Simulation summary

1. K₅AgI₆ in No. 12: r2SCAN+rVV10 electric field gradient Vzz at Ag -0.86 ×10²¹ V/m², (Vxx − Vyy)/Vzz at the Ag site 0.09
2. MnFe3(PO4)4 in Pmn21: r2SCAN+U electric field gradient Vzz at Mn 2.72 ×10²¹ V/m², (Vxx − Vyy)/Vzz at the Mn site 0.50, unsigned quadrupole coupling constant (QCC) of Mn 21.7 MHz, highest ν_NQR(Mn) 6.22 MHz
3. HfAgGa₂ in No. 123: DFT-r2SCAN electric field gradient Vzz at Hf -0.25 ×10²¹ V/m², (Vxx − Vyy)/Vzz at the Hf site 0.00, unsigned quadrupole coupling constant (QCC) of Hf 20.7 MHz, highest ν_NQR(Hf) 4.44 MHz, electric field gradient Vzz at Ag 5.60 ×10²¹ V/m², (Vxx − Vyy)/Vzz at the Ag site 0.00
4. BaEuCu₂S₂F₂ in No. 99: DFT-r2SCAN electric field gradient Vzz at F -1.99 ×10²¹ V/m², (Vxx − Vyy)/Vzz at the F site 0.53
5. Ti4GaSi7 in I-4m2: DFT-r2SCAN electric field gradient Vzz at Ga -1.38 ×10²¹ V/m², (Vxx − Vyy)/Vzz at the Ga site 0.00, unsigned quadrupole coupling constant (QCC) of Ga 5.72 MHz, highest ν_NQR(Ga) 2.86 MHz
6. CsRb₂TlBi₂ in No. 72: r2SCAN+rVV10 electric field gradient Vzz at Cs -11.2 ×10²¹ V/m², (Vxx − Vyy)/Vzz at the Cs site 0.18, unsigned quadrupole coupling constant (QCC) of Cs 0.930 MHz, highest ν_NQR(Cs) 0.199 MHz, electric field gradient Vzz at Rb -4.78 ×10²¹ V/m², (Vxx − Vyy)/Vzz at the Rb site 0.38
7. Ti3BiH in Pm-3m: DFT-r2SCAN electric field gradient Vzz at Ti -5.19 ×10²¹ V/m², (Vxx − Vyy)/Vzz at the Ti site 0.07, unsigned quadrupole coupling constant (QCC) of Ti 31.0 MHz, highest ν_NQR(Ti) 6.64 MHz, electric field gradient Vzz at H 0.00 ×10²¹ V/m²
8. CoRh₃Sb₄ in No. 6: DFT-r2SCAN electric field gradient Vzz at Co -0.92 ×10²¹ V/m², (Vxx − Vyy)/Vzz at the Co site 0.67, unsigned quadrupole coupling constant (QCC) of Co 9.38 MHz, highest ν_NQR(Co) 1.91 MHz